When CaPtInSn (space group C2/m, no. 12) is calculated with r²SCAN, the absorptive part of the interband relative permittivity at 3 eV is 13 and the absorptive part of the interband relative permittivity at 5 eV is 6.6.

We ran r²SCAN+rVV10 on Pt$_{3}$Bi$_{5}$Te (space group P2/m, no. 10) and found that its number of electrons in occupied 5s states per Te atom is 1.8, its E$_{F}$-referenced center of mass of the occupied Te 5s partial DOS is -12.17 eV, its number of electrons in occupied 5p states per Te atom is 4.1 and its E$_{F}$-referenced center of mass of the occupied Te 5p partial DOS is -4.01 eV.

We ran r²SCAN on Pr$_{2}$Mo$_{2}$C$_{3}$ (space group P2$_{1}$/c, no. 14) and found that its N_5d(E$_{F}$) of Pr in states/(eV·Pr atom) is 0.47, its N_4d(E$_{F}$) of Mo in states/(eV·Mo atom) is 0.57 and its N_2p(E$_{F}$) of C in states/(eV·C atom) is 0.094.

When CsAgBiCl$_{6}$ (space group C2, no. 5) is calculated with r²SCAN+rVV10, the effective mass of electrons is 36.00 m_e.

We ran r²SCAN+rVV10 on C5H4ClNO2 (space group P21/c) and found that its density of states effective mass for electrons is 6.6 m_e, its effective density of states at the conduction band edge at 300 K is 4.3e+20 cm⁻³, its ΔE to next CB is 0.00 eV, its hole effective mass is 11 m_e, its density of states effective mass of holes is 11 m_e and its N$_{V}$ (300 K) is 9.6e+20 cm⁻³.

When K5AuF8 (space group I-4) is calculated with r²SCAN + SOC, the spin-orbit-induced spin splitting in the valence band is 27 meV and the SOC-induced conduction-band spin splitting is 0.00 meV.

When YCu$_{3}$O$_{6}$ (space group I4$_{1}$/a, no. 88) is calculated with HSEsol, the enthalpy of formation is -1.2 eV/atom.

When Pt2Ag2Au5 (space group P-1) is calculated with r²SCAN, the incompressibility is 164 GPa.